formula  space group  method  result
orthorhombic SnGe₃Si₆  Imm2  r2SCAN meta-GGA  unit-cell volume 441.9 Å³; number of formula units Z 2
C8H6Mn2O6S3  P21/m  r2SCAN+rVV10  unit-cell volume (50 atoms) 691.5 Å³
tetragonal NiCuZn₂  P4/mmm  r2SCAN meta-GGA  unit-cell volume 48.12 Å³; number of formula units Z 1
hexagonal KYO₂  P6₃/mmc  DFT-LDA  unit-cell volume (8 atoms) 121.0 Å³
trigonal Co₂₀TaSe₄₂  P-3  r2SCAN+rVV10  unit-cell volume (Z = 1) 1130 Å³
B2 HfCo  Pm-3m  DFT (PBEsol)  unit-cell volume 30.22 Å³; number of formula units Z 1; volume per atom 15.11 Å³
monoclinic Rb₂ThAu₂S₄  C2/m  DFT (PBEsol)  unit-cell volume (Z = 2) 454.5 Å³
AuIn2  I4/mcm  optB86b-vdW  unit-cell volume (12 atoms) 269.2 Å³
CuAu3  Pm-3m  r2SCAN meta-GGA  unit-cell volume (4 atoms) 64.60 Å³
wurtzite LiBr  -  r2SCAN+rVV10  unit-cell volume 97.96 Å³; number of atoms in the cell 4; volume per atom 24.49 Å³
tetragonal PbSn₂Be₂Te₅  I4mm  r2SCAN meta-GGA  unit-cell volume (Z = 2) 575.0 Å³
D03 YMg₃  Fm-3m  r2SCAN meta-GGA  unit-cell volume 389.4 Å³; number of formula units Z 4; volume per atom 24.34 Å³